First-principles data

| formula | symmetry | method | abs. cross section per particle volume (small sphere in water, 400–700 nm) [μm²/μm³] | abs. cross section per particle volume (small sphere in water, 700–1350 nm) [μm²/μm³] |
|---|---|---|---|---|
| La2Pd4InAs3 | P-4m2 | r2SCAN | 18 | 7.7 |
| Ca2PtCu | P21/m, #11 | r2SCAN | 24 | 8.3 |
| PdPt2Bi2 | R-3m | r2SCAN | 18 | 3.7 |
| ScMo4 | I4/m, #87 | r2SCAN | 9.3 | 3.5 |
| MgGa5 | P-62m | r2SCAN | 2.0 | 0.54 |
| NiSnAs | P21/c | r2SCAN | 8.9 | 3.0 |
| Pd3Zn2Si | Cmmm, #65 | r2SCAN | 34 | 2.4 |
| HfPt6Sb | P4/mmm, #123 | r2SCAN | 8.6 | 2.8 |